* Sr3Co3O8 [P-3]: r2SCAN+U calculated least direct gap 1.80 eV
* AgHgOBr [P21/c]: HSE06 calculated least direct gap 2.19 eV